Computed values

orthorhombic GdO5Ti2 (Pbam, orthorhombic) was studied in r²SCAN+U, where its net spin moment equals 0.00 Bohr magnetons per atom.
Within a fit to the RPA's screening (on r²SCAN's bands), wurtzite MgS (P63mc, hexagonal) is found to have an inverse range of the dielectric screening of 1.19 Å⁻¹.
tetragonal CuOScTe (P4/nmm, tetragonal) was studied in r2SCAN, where its E_hull equals 100 meV atom⁻¹, its atomization energy per atom equals 5.09 eV per atom, its density equals 6.22 g/cm3 and its formation enthalpy with spin-orbit coupling equals -1.830 eV per atom.
orthorhombic IrPtRhTi (Pmmm, orthorhombic) (+3% strain along [100], no Poisson relaxation) was studied in PET-OMAD-S (machine-learned potential), where its lowest ω_opt(Γ) (< 0 if imaginary) equals 119.5 cm-1.